Simulation summary

We ran r2SCAN+rVV10 on FeCH3PO3·H2O [No. 4] and found that its Cv(50 K) is 26 J/(mol K), its Cv(100 K) is 68 J/(mol K), its Cv(200 K) is 121 J/(mol K), its Cv(298 K) is 155 J/(mol K), its Cv(600 K) is 212 J/(mol K) and its Cv(1000 K) is 246 J/(mol K).

When Ba3PbRhO6 [No. 167] is calculated with r2SCAN, the E_hull is 3 meV atom⁻¹, the E_coh is 4.99 eV/atom, the DOS at the Fermi level is 0.32 per eV per atom, the Sommerfeld constant without mass enhancement is 8.2 mJ/(mol K²), the density ρ is 7.44 g/cm³ and the formation enthalpy with spin-orbit coupling is -2.114 eV/atom.

Experiment gives SrO2 (I4/mmm) a standard entropy of 59 J/(mol K) (298 K). When strontium dioxide (SrO2) [No. 139] is calculated with r2SCAN, the vibrational entropy at 50 K is 7.8 J/(mol K), the vibrational entropy at 100 K is 27.6 J/(mol K), the vibrational entropy at 200 K is 62.1 J/(mol K), the vibrational entropy at 298 K is 86.4 J/(mol K), the vibrational entropy at 600 K is 133.8 J/(mol K) and the vibrational entropy at 1000 K is 170.7 J/(mol K).

We ran r2SCAN on Ta2Ru5Ge [No. 55] and found that its E_hull is 0.0 meV atom⁻¹, its E_coh is 6.81 eV/atom, its DOS at the Fermi level is 0.53 per eV per atom, its Sommerfeld constant without mass enhancement is 10.00 mJ/(mol K²), its density ρ is 13.44 g/cm³ and its formation enthalpy with spin-orbit coupling is -0.405 eV/atom.